Simulation summary

BaMn(CO3)F2 (space group P63/m) by r2SCAN+U -> C11 131 GPa, C12 67.5 GPa, C13 35.4 GPa, C33 86.4 GPa, C44 32.5 GPa
BaLa₂WO₇ (space group P2₁/c, no. 14) by r²SCAN -> Fröhlich coupling constant α for electrons 5.41, binding energy of the electron polaron 357 meV, mean longitudinal optical phonon energy 61 meV
ZrSiTe₄ (space group Cmc2₁, no. 36) by r2SCAN+rVV10 -> Zr RMS displacement per axis at 298 K 0.088 Å, Si RMS displacement per axis at 298 K 0.100 Å, Te RMS displacement per axis at 298 K 0.104 Å
Zn₂Te₃O₈ (space group C2/c, no. 15) by r2SCAN with spin–orbit coupling -> valence-band spin splitting 0.00 meV, linear-in-k valence-band spin-splitting parameter 0.00 eV Å, energy separation of the spin-split conduction bands 0.00 meV, spin-splitting parameter α of the conduction band 0.00 eV Å
C10H18FNO3 (space group P21) by r2SCAN+rVV10 -> conduction-band effective mass along b 1.1 m₀, electron mass 5° off the [101̄] direction 1.1 m₀, electron effective mass along [101] 1.9 m₀
TlCa₂TaO₆ (space group R3, no. 146) by r2SCAN shifted to the HSE06 gap -> energy at which direct absorption first reaches 1 per micrometre 4.26 eV, calculated absorption threshold measured from the band-gap energy 0.29 eV, energy at which direct absorption first reaches 10 per micrometre 4.48 eV, direct absorption coefficient at 589 nm 0.00 per μm, ideal PCE at 0.5 μm absorber thickness (direct transitions only) 0.0 %
MgZnS2 (space group I-42d) by HSE -> calculated smallest direct band-gap energy E_g,dir 3.94 eV, calculated energy gap including spin-orbit interaction 3.92 eV
TiSbCO₅ (space group C2/m, no. 12) by r2SCAN+U+rVV10 -> density 3.80 g/cm3, decomposition energy (negative if stable) 74 meV/atom
CeTh₂O₆ (space group P3̄m1, no. 164) by r2SCAN shifted to the HSE06 gap -> energy at which direct absorption first reaches 1 per micrometre 3.67 eV, calculated absorption threshold measured from the band-gap energy 0.13 eV, energy at which direct absorption first reaches 10 per micrometre 3.78 eV, direct absorption coefficient at 589 nm 0.00 per μm, ideal PCE at 0.5 μm absorber thickness (direct transitions only) 0.7 %
HfTaInAl (space group P4mm, no. 99) by PET-OMat-S (machine-learned potential) -> lowest Γ-point phonon frequency excluding acoustic modes (imaginary reported as negative) 79.25 1/cm
titanous chloride (space group C2/c, no. 15) by r2SCAN+U+rVV10 -> Ti RMS displacement per axis at 0 K 0.049 Å, Cl RMS displacement per axis at 0 K 0.060 Å
FeCo4Ni8 (space group C2/m) by r²SCAN -> modulus of rigidity (G) 91.7 GPa, tensile modulus 241 GPa, Poisson's ratio σ 0.31, density 9.11 g/cm3, hydrostatic bulk modulus 215 GPa, universal anisotropy 2.6
uranium(IV) oxysulfide (space group P4/nmm, no. 129) by r²SCAN (remark: doubtful) -> stiffness matrix element C13 103.3 GPa, stiffness matrix element C33 188.5 GPa, stiffness matrix element C44 71.13 GPa, polycrystalline Poisson's ratio ν (Hill average) 0.293, longitudinal sound speed in the polycrystalline material 4.950 km s⁻¹, polycrystalline transverse sound velocity 2.679 km s⁻¹
BaMg6Al2 (space group P4/mmm) by r²SCAN -> free-carrier plasma frequency 4.84 eV, v_F,rms 7.71 ×10⁵ m/s, electrical resistivity times electron MFP 17.0 ×10⁻¹⁶ Ω m², lowest plasma frequency ω_p 4.72 eV, largest intraband plasma frequency 5.06 eV, ρ_0λ along the best axis 15.4 ×10⁻¹⁶ Ω m²
Mg₃Pt₂AuGa₃ (space group P6̄2m, no. 189) by r²SCAN -> spectral width of the indefinite-permittivity range 0.00 eV, ⟨ε_2^inter⟩ (800–2500 nm) 48
CaRhIr2Ga4 (space group R-3m) by r²SCAN -> heat of formation -0.61 eV atom⁻¹
LaCeOs₂As₂O₂ (space group P4mm, no. 99) by r²SCAN -> calculated energy gap including spin-orbit interaction 0.00 eV
Rb₄Mg₃SnCl₁₂ (space group Im3̄m, no. 229) by r2SCAN+rVV10 -> electron density-of-states effective mass 5.8 m₀, conduction band effective density of states N_c at 300 K 3.5e+20 per cm³, energy difference between the first and second conduction bands 0.00 eV, m_h 2.7 m₀, hole density-of-states effective mass 2.6 m₀, N_V (300 K) 1.1e+20 per cm³
TiGeO₄ (space group I4̄m2, no. 119) by HSE -> calculated minimum direct band gap 4.264 eV
amorphous Ge17Ag5Se50S28 by r2SCAN+rVV10 (remark: a learned potential made the glass; its conductivities tend to be high) -> Cahill-Pohl minimum thermal conductivity at 300 K 0.29 W/(m·K), high-temperature limit of the Cahill-Pohl minimum thermal conductivity 0.29 W/(m·K), longitudinal sound velocity 2.34 km s⁻¹, shear wave velocity 1.24 km s⁻¹
La₂Te₄O₁₁ (space group C2/c, no. 15), at 600 K by r²SCAN -> lattice thermal conductivity (k_L) 1.0 W/(m·K), isotopically pure lattice thermal conductivity 1.0 W/(m·K), lattice thermal conductivity of a polycrystal with 100 nm grains 0.98 W/(m·K), lattice thermal diffusivity 0.44 mm²/s, C_V/V 2.41 MJ/(m³ K), anharmonic phonon linewidth as a percentage of phonon frequency (weighted by heat capacity) 7.3
KPb₂CuF₈ (space group P1̄, no. 2) by r²SCAN -> energy offset between the first and second valence bands 0.14 eV
SrPd₂SiP (space group I4mm, no. 107) by r²SCAN -> main component V_zz of the EFG tensor at P 3.97 ×10²¹ V/m², EFG asymmetry parameter η at the P site 0.00
BaPb2IF5 (space group P4/nmm) by r²SCAN -> Fröhlich coupling constant α for electrons 3.26, binding energy of the electron polaron 100 meV, effective mass of the electron polaron 0.91 m₀, hole polaron coupling constant (Froehlich alpha) 6.00, mean longitudinal optical phonon energy 29 meV
WSi₂N₄ (space group P6₃/mmc, no. 194), (0001) slab by r²SCAN -> surface IP 5.11 eV
C15H14N2OS2 (space group P-1) by r2SCAN+rVV10 -> convex hull distance ΔE_hull 176 meV/atom, cohesive energy E_c 4.99 eV atom⁻¹, density 1.44 g/cm3
Fr₂PtSe₂ (space group Immm, no. 71) by r2SCAN+rVV10 -> electron density-of-states effective mass 2.6 m₀, conduction band effective density of states N_c at 300 K 1.1e+20 per cm³, energy difference between the first and second conduction bands 1.55 eV, m_h 0.90 m₀, hole density-of-states effective mass 0.88 m₀, N_V (300 K) 2.1e+19 per cm³
Hf2Ga3 (space group Fdd2) by r²SCAN -> main component V_zz of the EFG tensor at Hf -5.41 ×10²¹ V/m², EFG asymmetry parameter η at the Hf site 0.76, absolute value of eQV_zz/h at the hafnium nucleus 441 MHz, highest zero-field quadrupole resonance frequency of the Hf nuclei 88.7 MHz
ZrCuSi2 (space group P4/nmm) by r²SCAN -> first-neighbor distance r(Cu–Si) 2.38 Å, nearest-neighbour Si–Si distance 2.61 Å, first-neighbor distance r(Zr–Si) 2.76 Å
Ag₃In₂Ge (space group P6/mmm, no. 191) by r²SCAN -> lowest Γ-point phonon frequency excluding acoustic modes (imaginary reported as negative) -39.57 1/cm
C₂₆H₁₈Cl₂N₂Pd (space group P1̄, no. 2) by HSE -> calculated E_gap 2.50 eV
NbPt₃S₈ (space group P3̄m1, no. 164) by rVV10 -> bulk modulus B 47 GPa